{"compound": "InGa3Se4Te2", "space_group": "Cm", "method": "HSE06", "lowest zone-center optical phonon frequency (negative if imaginary) [cm^-1]": 39.08}
{"compound": "Pd3Cu2Ge", "space_group": "Cmmm", "system": "-1% uniaxial strain along [010]", "method": "r²SCAN", "lowest zone-center optical phonon frequency (negative if imaginary) [cm^-1]": 87.33}
{"compound": "K2Li4BiSb", "space_group": "Pmm2", "system": "-1.5% uniaxial strain along [001]", "method": "MACE-MPA-0 (machine-learned potential)", "lowest zone-center optical phonon frequency (negative if imaginary) [cm^-1]": 59.36}
{"compound": "Pd5 Pt1", "space_group": "P4/mmm", "method": "HSE06", "lowest zone-center optical phonon frequency (negative if imaginary) [cm^-1]": 61.05}
{"compound": "C1 N1 Nb1 Ta1", "space_group": "P3̄m1", "method": "PBEsol", "lowest zone-center optical phonon frequency (negative if imaginary) [cm^-1]": 90.12, "300 K lattice-scattering resistivity in the basal plane [μΩ cm]": 34.51, "c-axis resistivity due to electron-phonon scattering at room temperature [μΩ cm]": 77.72, "λ_e-ph": 0.661, "electronic MFP λ_e (T = 300 K) [nm]": 3.026}
{"compound": "Ba3 Ge2 Si2", "space_group": "Immm", "method": "PET-OMat-S (machine-learned potential)", "lowest zone-center optical phonon frequency (negative if imaginary) [cm^-1]": 30.71}
{"compound": "YNbSe4", "space_group": "I41/a", "method": "MACE-MPA-0+D3(BJ) (machine-learned potential)", "lowest zone-center optical phonon frequency (negative if imaginary) [cm^-1]": -37.95}
{"compound": "Lu3 Mg1 O1", "space_group": "Pm3̄m", "system": "biaxially strained by +3% in the (111) plane", "method": "PBEsol", "lowest zone-center optical phonon frequency (negative if imaginary) [cm^-1]": 92.02}
{"compound": "Rh1 Y1", "space_group": "P6₃/mmc", "method": "r²SCAN", "lowest zone-center optical phonon frequency (negative if imaginary) [cm^-1]": 115.7, "300 K lattice-scattering resistivity in the basal plane [μΩ cm]": 22.48, "c-axis resistivity due to electron-phonon scattering at room temperature [μΩ cm]": 18.62, "λ_e-ph": 0.235, "electronic MFP λ_e (T = 300 K) [nm]": 10.18}
{"compound": "Ca5 Ga4 Sn1", "space_group": "P4/mmm", "method": "MACE-MPA-0 (machine-learned potential)", "lowest zone-center optical phonon frequency (negative if imaginary) [cm^-1]": 50.18}
{"compound": "Cd1 Mg4 Se6 Zn1", "space_group": "C2/m", "method": "MACE-MPA-0 (machine-learned potential)", "lowest zone-center optical phonon frequency (negative if imaginary) [cm^-1]": 43.04}
{"compound": "Pb3 S4 Sn1", "space_group": "Amm2", "system": "biaxially strained by -0.8% in the (001) plane", "method": "r²SCAN+rVV10", "lowest zone-center optical phonon frequency (negative if imaginary) [cm^-1]": -31.39}
{"compound": "ordered Y₂Mg₀.₅Zn₀.₅", "space_group": "P4/mmm", "method": "PBEsol", "lowest zone-center optical phonon frequency (negative if imaginary) [cm^-1]": 68.77}
{"compound": "Cu2YGaSe4", "space_group": "I-42m", "system": "on the lattice of Cu2InGaSe4", "method": "r²SCAN", "lowest zone-center optical phonon frequency (negative if imaginary) [cm^-1]": 28.87}
{"compound": "Co1 Ir1 V1", "space_group": "P6₃/mmc", "system": "biaxially strained by -0.75% in the (0001) plane", "method": "PBEsol", "lowest zone-center optical phonon frequency (negative if imaginary) [cm^-1]": 126.2}
{"compound": "Hf3 Se1", "space_group": "Cmcm", "system": "at the lattice parameters of Ti₃Se", "method": "r²SCAN", "lowest zone-center optical phonon frequency (negative if imaginary) [cm^-1]": 94.16}
{"compound": "Hf1 V4", "space_group": "C2/m", "method": "PBEsol", "lowest zone-center optical phonon frequency (negative if imaginary) [cm^-1]": -45.26}
{"compound": "Hf1 S6 Zr2", "space_group": "R3̄", "method": "PET-OMat-S+D3(BJ) (machine-learned potential)", "lowest zone-center optical phonon frequency (negative if imaginary) [cm^-1]": 57.61}
{"compound": "BaCaAuP", "space_group": "F-43m", "method": "PET-OMAD-S (machine-learned potential)", "lowest zone-center optical phonon frequency (negative if imaginary) [cm^-1]": 71.59, "orientation-averaged phonon thermal conductivity at room temperature [W/m-K]": 0.769, "orientation-averaged phonon thermal conductivity at room temperature for isotopically pure material [W/m-K]": 0.770}
{"compound": "Br1 C2 N2 Rb1", "space_group": "C2/m", "system": "(001)-plane biaxial strain: -2.25%, cell clamped out of plane", "method": "PBEsol", "lowest zone-center optical phonon frequency (negative if imaginary) [cm^-1]": -82.49, "one-third of the trace of the high-frequency dielectric tensor": 2.331, "polarization-averaged long-wavelength refractive index": 1.527}
{"compound": "Cu1 La2 Pt1", "space_group": "Amm2", "system": "(100)-plane biaxial strain: -3.6%, cell clamped out of plane", "method": "HSE06", "lowest zone-center optical phonon frequency (negative if imaginary) [cm^-1]": 75.61}
{"compound": "As3 Bi1 Cd2 Sn2", "space_group": "C2", "method": "PET-MAD-S 1.6 (machine-learned potential)", "lowest zone-center optical phonon frequency (negative if imaginary) [cm^-1]": 36.81}
{"compound": "Co3 Ge1 Ru1 Si3", "space_group": "R3", "method": "PBEsol", "lowest zone-center optical phonon frequency (negative if imaginary) [cm^-1]": 151.2}
{"compound": "BaPb2Te3", "space_group": "P-3m1", "method": "vdW-DF2", "lowest zone-center optical phonon frequency (negative if imaginary) [cm^-1]": 24.08}
{"compound": "ordered Cs₂S₀.₅Se₀.₅", "space_group": "P4/mmm", "method": "PET-OMat-S (machine-learned potential)", "lowest zone-center optical phonon frequency (negative if imaginary) [cm^-1]": 33.28}
{"compound": "Rh1 W1", "space_group": "P4/mmm", "method": "PBEsol", "lowest zone-center optical phonon frequency (negative if imaginary) [cm^-1]": 142.3, "300 K lattice-scattering resistivity in the basal plane [μΩ cm]": 6.743, "c-axis resistivity due to electron-phonon scattering at room temperature [μΩ cm]": 6.934, "λ_e-ph": 0.330, "electronic MFP λ_e (T = 300 K) [nm]": 13.18}
{"compound": "Hf2 S6 Zr1", "space_group": "Cm", "system": "-1% [100] uniaxial strain", "method": "r²SCAN", "lowest zone-center optical phonon frequency (negative if imaginary) [cm^-1]": 58.95, "one-third of the trace of the high-frequency dielectric tensor": 8.662, "polarization-averaged long-wavelength refractive index": 2.943}
{"compound": "Ge1 Hf1 N2 O1", "space_group": "I4mm", "method": "PBEsol", "lowest zone-center optical phonon frequency (negative if imaginary) [cm^-1]": 143.4}
{"compound": "Sn1 Ti2", "space_group": "I4/mmm", "system": "at the lattice parameters of Hf₂Sn", "method": "PET-OMat-S (machine-learned potential)", "lowest zone-center optical phonon frequency (negative if imaginary) [cm^-1]": 127.7}
{"compound": "W5Pt", "space_group": "Cmmm", "method": "r²SCAN", "lowest zone-center optical phonon frequency (negative if imaginary) [cm^-1]": 38.09}
{"compound": "MgCdHg2Te4", "space_group": "Cm", "method": "PBEsol", "lowest zone-center optical phonon frequency (negative if imaginary) [cm^-1]": 21.98}
{"compound": "Ni1 Sn1", "space_group": "P6₃/mmc", "system": "-0.75% [0001] uniaxial strain", "method": "HSEsol", "lowest zone-center optical phonon frequency (negative if imaginary) [cm^-1]": 142.3}